Computed values

Calculations on Hf2VCr3 (R-3m) with r2SCAN meta-GGA yield a unit cell volume (hexagonal axes, 18 atoms) of 279.7 Å³ and a volume per atom of 15.54 Å³.

Calculations on Ti2RuNiP2 (I-42d) with HSE06 hybrid DFT yield a unit cell volume (24 atoms) of 347.1 Å³.

Calculations on Mg8ZnIr7F48 (R-3) with r2SCAN meta-GGA yield a volume of the unit cell (hexagonal axes, 192 atoms) of 2385 Å³.

Calculations on Ta2Ru2VN5 (P-6m2) with r2SCAN meta-GGA yield a volume of the conventional unit cell of 102.0 Å³ and a number of atoms in the cell of 10.

With DFT-LDA, we obtain for SnSi5N8 (Pm) a cell volume V of 154.9 Å³ and a number of atoms in the cell of 14.

With r²SCAN+U+rVV10, we obtain for Mn3I7Br (P3m1) a unit-cell volume (11 atoms) of 367.0 Å³.

With r2SCAN meta-GGA, we obtain for LaPd6Si3 (Cmcm) a cell volume V (Z = 4) of 654.8 Å³.

With PET-OMAD-S (machine-learned potential), we obtain for SbTe (P-3m1) a cell volume V of 372.2 Å³ and a number of formula units Z of 6.

Calculations on Ga2Sn2S5 (Pna21) with SCAN yield a volume of the conventional unit cell (36 atoms) of 860.0 Å³ and a volume per atom of 23.89 Å³.

With EAM (force field), we obtain for D0c Pt3Al (remark: doubtful) a cell volume of 240.2 Å³ and a number of atoms in the cell of 16.

Calculations on AgAu4InSn2 (Pmm2) with PET-MAD-S 1.6 (machine-learned potential) (remark: doubtful: it relaxed to a cell whose proportions differ from the given one's by over 8%) yield a cell volume of 168.5 Å³ and a number of formula units Z of 1.

Calculations on InVNAs (P3m1) with DFT-LDA (remark: doubtful) yield a volume of the unit cell of 65.09 Å³, a number of atoms in the cell of 4 and a volume per atom of 16.27 Å³.

Calculations on zincblende ZnS (F-43m) with r²SCAN+rVV10 yield a cell volume of 154.7 Å³ and a number of atoms in the cell of 8.

With HSE06 hybrid DFT, we obtain for Sr3VN3 (Cmcm) a cell volume V of 521.0 Å³ and a number of formula units Z of 4.

With DFT (PBEsol), we obtain for HfTi3O (Pm-3m) a unit cell volume (5 atoms) of 73.00 Å³.

With DFT (PBE), we obtain for HfZrTi2S8 (Pm) a cell volume of 230.1 Å³, a number of formula units Z of 1 and a volume per atom of 19.17 Å³.

Calculations on SiSn (C2/m) with PET-OMat-S (machine-learned potential) yield a volume of the conventional unit cell of 442.1 Å³ and a number of formula units Z of 8.

Calculations on ZrTiSi4 (F222) with PET-MAD-S 1.6 (machine-learned potential) yield a unit-cell volume of 368.0 Å³ and a number of formula units Z of 4.

With r2SCAN meta-GGA, we obtain for AmNbO4 (P2/c) a cell volume V (12 atoms) of 156.0 Å³.

With r2SCAN meta-GGA, we obtain for LaCuTe2 (P21/c) a volume of the unit cell (16 atoms) of 453.4 Å³.

With PET-OMAD-S (machine-learned potential), we obtain for Ti3P2Te3 (P-62m) a cell volume V of 156.1 Å³ and a number of formula units Z of 1.

Calculations on Ga16O23 (R-3m) with r2SCAN meta-GGA yield a unit cell volume (hexagonal axes) of 2455 Å³ and a number of formula units Z of 6.

Calculations on HoCo3Cu2 (P6/mmm) with MACE-MPA-0 (machine-learned potential) yield a unit cell volume of 84.24 Å³ and a number of formula units Z of 1.

Calculations on Pd (Fm-3m) with GFN1-xTB (tight binding) yield a conventional cell volume (4 atoms) of 63.21 Å³.

Calculations on Co3O4 (C2/m) with r²SCAN+U+rVV10 yield a unit-cell volume (Z = 2) of 144.5 Å³.

With r2SCAN meta-GGA, we obtain for Ag4Au2TaNbS8 (P-4m2) a unit-cell volume (16 atoms) of 436.1 Å³.

Calculations on tetragonal K2SnCl6 with MACE-MPA-0 (machine-learned potential) yield a volume of the conventional unit cell (18 atoms) of 546.5 Å³.

With r2SCAN meta-GGA, we obtain for LaYO2(O2) (P21/m) a conventional cell volume (12 atoms) of 169.8 Å³.

With r²SCAN+rVV10, we obtain for C22H14N4O4 (P-1) a unit cell volume (Z = 1) of 444.4 Å³.

Calculations on Fe3Co4Ni2Si3 (P-3m1) with DFT (PBE) yield a unit cell volume of 133.8 Å³ and a number of formula units Z of 1.

With r2SCAN meta-GGA, we obtain for TlBS3 (P21/c) a unit-cell volume (Z = 4) of 441.4 Å³.

Calculations on bcc Mo with MEAM (force field) yield a volume of the conventional unit cell of 31.15 Å³ and a number of atoms in the cell of 2.